Computed values

DFT (PBEsol) gives YHfN2 in R-3m a heat of formation of -1.93 eV per atom.
PBEsol+D3(BJ) predicts that SnAg$_2$BaO$_4$ in I222 (remark: doubtful: it includes the strain energy of another functional's geometry) has a heat of formation of -1.31 eV per atom.
DFT (r2SCAN) gives CaCrO4 in I41/amd a heat of formation of -2.53 eV per atom. Experiment gives CaCrO4 (I41/amd) a formation enthalpy of -1379 kJ/mol (298.15 K).
DFT (r2SCAN) predicts that PdAu2 in C2/m has a heat of formation of -0.10 eV per atom.
DFT (r2SCAN) gives ReLu$_2$Si$_3$ in P6$_3$/mmc a heat of formation of -0.59 eV per atom.
r2SCAN+rVV10 predicts that As2S3 in Pnma has a heat of formation of -0.13 eV per atom. In experiments on As2S3 (phase not stated), the formation enthalpy is -20 kcal/mol (298 K).
r2SCAN+U predicts that delafossite cuprous ferrite has a heat of formation of -1.27 eV per atom. Measurements on it find a formation enthalpy of -127.3 kcal/mol (single crystal, 298 K).
DFT (PBEsol) gives Al$_4$CoPt$_2$Ir in Cmmm a heat of formation of -0.85 eV per atom.